{"formula": "HfNb₂WP₄", "sg": "Pmm2", "xc": "OFR2", "unit cell volume (Z = 1) [Å³]": 126.6}